Ca<sub>2</sub>PtAuC<sub>8</sub> (space group P-6m2) was studied in r²SCAN, where its formation energy from the elements equals -0.22 eV/atom.